RbBi2F8 [C2/m] by r²SCAN -> Bi 6s contribution to N(E_F) in states per eV per Bi atom 0.38, Bi 6p contribution to N(E_F) in states per eV per Bi atom 0.016, F 2p contribution to N(E_F) in states per eV per F atom 0.21
KCaI3 [Cmcm] by r²SCAN -> bandgap (r2SCAN, SOC not included) 4.00 eV